Within r²SCAN, MnCuRbSe2S [P21/m] is found to have an energy above the ground-state hull of 36 meV per atom, a crystal binding energy relative to isolated atoms of 3.47 eV per atom, a density of states at the Fermi energy of 0.32 per eV per atom, an unenhanced Sommerfeld coefficient γ of 4.50 mJ/(mol K²) and a mass per unit volume of 4.64 g/cm³.